Simulation summary

Task: estimate the r²SCAN result for intermetallic Ta5Nb3 in P4/mmm, no. 123.
Answer: lightness (L*) 71, a* coordinate in CIELAB color space 5, yellowness (b*) -4 and CIELAB chroma C* 7

Task: estimate the r²SCAN result for intermetallic MgZnSn in P63mc, no. 186.
Answer: lightness (L*) 87, a* coordinate in CIELAB color space -1, yellowness (b*) 0.00 and CIELAB chroma C* 1

Task: estimate the r²SCAN result for BaRhGe (barium rhodium germanide) in P21/c, no. 14.
Answer: lightness (L*) 71, a* coordinate in CIELAB color space 3, yellowness (b*) -1 and CIELAB chroma C* 3

Task: estimate the r²SCAN result for V4GaAsN2 in P-6m2.
Answer: lightness (L*) 79, a* coordinate in CIELAB color space -2, yellowness (b*) 5 and CIELAB chroma C* 5

Task: estimate the r²SCAN result for Ca2TaIr4Ge3 (calcium tantalum iridium germanide) in P-4m2, no. 115.
Answer: lightness (L*) 74, a* coordinate in CIELAB color space 7, yellowness (b*) 4 and CIELAB chroma C* 8

Task: estimate the r²SCAN result for intermetallic Nb4VRu5 in P4/mmm, no. 123.
Answer: lightness (L*) 81, a* coordinate in CIELAB color space 0.00, yellowness (b*) -2 and CIELAB chroma C* 2

Q: What does r²SCAN give for intermetallic Ca4MgIn in C2/m, no. 12?
A: The lightness (L*) is 83, the a* coordinate in CIELAB color space is 2, the yellowness (b*) is 13 and the CIELAB chroma C* is 13.

Task: estimate the r²SCAN result for Y2MgC (yttrium magnesium carbide) in P63/mmc, no. 194.
Answer: lightness (L*) 73, a* coordinate in CIELAB color space 2, yellowness (b*) 11 and CIELAB chroma C* 11

Q: What does r²SCAN give for intermetallic HfVCo in Imma, no. 74?
A: The lightness (L*) is 82, the a* coordinate in CIELAB color space is 1, the yellowness (b*) is 2 and the CIELAB chroma C* is 2.

Task: estimate the r²SCAN result for ScMn2BC in Cmcm.
Answer: lightness (L*) 78, a* coordinate in CIELAB color space 2, yellowness (b*) 1 and CIELAB chroma C* 2

Q: What does r²SCAN give for NiRhSn2 in P-3m1?
A: The lightness (L*) is 78, the a* coordinate in CIELAB color space is 4, the yellowness (b*) is 4 and the CIELAB chroma C* is 6.

Q: What does r²SCAN give for MgAgAl in Pnma?
A: The lightness (L*) is 84, the a* coordinate in CIELAB color space is -2, the yellowness (b*) is -7 and the CIELAB chroma C* is 7.